First-principles data

compound; space group; case; functional; result
BaLiSb(101̄0) surface; No. 194; top layer a half-occupied layer of Ba, then LiSb; r²SCAN+rVV10; mean tensile surface stress (τ11 + τ22)/2 0.8 N/m
Ag (111)–IrSi (011) (MnP type) interface; -; -; r²SCAN+rVV10; "reversible work per unit area to separate the interface into two free surfaces 2.29 J m-2; effective work of adhesion min(W_sep, 2γ_metal) 2.29 J m-2; wetting angle θ 32 deg; interfacial distance 1.95 angstrom"